DFT results

Crystal	Space group	Functional	Result
U3ReO12	Im-3m	PET-OMat-S (machine-learned potential)	cell volume (32 atoms) 548.1 Å³; volume per atom 17.13 Å³
Ti2TaW3	Cmmm	AM05	unit cell volume (Z = 2) 189.8 Å³
Rb2Mn2HCl5	P4/mmm	r2SCAN+U+rVV10	cell volume V (Z = 1) 231.2 Å³; volume per atom 23.12 Å³
orthorhombic GeS	Pnma	B3LYP	unit cell volume 219.8 Å³; number of atoms in the cell 8; volume per atom 27.48 Å³
Al2Ga3As4Sb	R3m	GFN1-xTB (tight binding)	volume of the conventional unit cell (hexagonal axes) 718.7 Å³; number of formula units Z 3
BiNaSeTe	P3m1	PET-OMat-S (machine-learned potential)	conventional cell volume 150.4 Å³; number of atoms in the cell 4; volume per atom 37.61 Å³
Al6S2OSe6	Imm2	DFT-r2SCAN	conventional cell volume 718.0 Å³; number of formula units Z 2
ZrAl4GeO10	Amm2	DFT-r2SCAN	unit cell volume 335.8 Å³; number of formula units Z 2